Computed values

formula	symmetry	case	theory	remark	result	experiment
Y$_2$ScAl$_6$	P6/mmm, no. 191	-	r²SCAN	metallic, and in good metals electrons carry most of the heat	electronic contribution to the thermal conductivity (WF law, PBEsol, 300 K) 40 W m⁻¹ K⁻¹; K/μ 1.20; v$_l$ 6.96 km/s; transverse sound velocity 4.37 km/s; Debye velocity 4.81 km/s; characteristic Debye temperature Θ 527 K; κ$_L$,min 1.2 W m⁻¹ K⁻¹	-
TiSnS$_4$	C2/m, no. 12	Sn-119 Moessbauer spectrometry	r2SCAN+rVV10	-	Sn isomer shift δ (vs. CaSnO$_3$ or SnO$_2$) 1.09 mm/s; quadrupolar splitting for Sn -0.48 mm/s; electric field gradient V$_{zz}$ at Sn 5.77 ×10²¹ V/m²; quadrupole asymmetry parameter for tin 0.09	-
γ-TiCu	-	+1.5% shear strain between [100] and [001]	PET-OMAD-S (machine-learned potential)	-	lowest q = 0 optical phonon frequency ν$_{opt}$ (minus sign if imaginary) 174.3 1/cm	-
NaMnSi2O6	C2/c	-	HSE	-	calculated minimum vertical gap between the valence and conduction bands 2.95 eV	-
hexagonal K$_3$Sb(0001) covered by orthorhombic LaAsTe(100)	-	-	r2SCAN+rVV10	-	work per unit area to separate the interface into two free surfaces 1.16 J m-2; minimum atom–atom distance between film and substrate 3.13 Å; interface dipole (ID) -0.08 eV	-
CrFeP$_2$	Pmn2$_1$, no. 31	-	r²SCAN	-	Bader volume averaged over Cr sites 9.1 Å3; Bader volume averaged over Fe sites 10.0 Å3; Bader volume averaged over P sites 15.2 Å3	-
Sc2SiO5	P-1	-	r²SCAN	-	ρ 3.54 g/cm3; formation energy ΔE$_{cp}$ relative to the most competing phases 23 meV/atom; cohesive energy 6.91 eV per atom	Sc2SiO5 (monoclinic C2/c): density 3.52 g/cm³ (single crystal)
MgZn$_3$Te$_4$	I-42m, no. 121	-	r²SCAN	-	refractive index n$_⊥$ for polarisation normal to c 2.647; refractive index for light polarized along the c axis 2.640	-